Calculations on alpha-tungsten diphosphide with r²SCAN yield a r.m.s. band velocity at the Fermi level of 0.45 ×10⁶ m/s, an Allen–Dynes logarithmically averaged phonon energy of 24 meV, an Allen–Dynes root-mean-square phonon frequency ω2 of 29 meV, a product λ⟨ω²⟩ of electron-phonon coupling strength and mean-square phonon energy of 320 meV², a phonon energy at which the cumulative electron-phonon coupling λ(ω) reaches half its total of 26 meV and a maximum phonon energy of 61 meV.
Calculations on YbCdPb [P-62m] with r²SCAN yield a r.m.s. band velocity at the Fermi level of 0.29 ×10⁶ m/s, a N_↑(EF) + N_↓(EF) of 0.38 per eV per atom, a λtr of 0.23, a phonon energy at which the cumulative transport electron-phonon coupling reaches half its total of 6.8 meV and an energy below which phonons contribute half of the electrical resistivity at 77 K of 5.6 meV.